{"formula": "AlInNi2O5", "sg": "C2/m, monoclinic", "xc": "r²SCAN+U", "theoretical least direct gap [eV]": 1.08}
{"formula": "Ti2ZnGa", "sg": "P4/mmm", "xc": "BEEF-vdW", "density of states within about 0.4 eV of the Fermi level [states/eV per atom]": 0.873}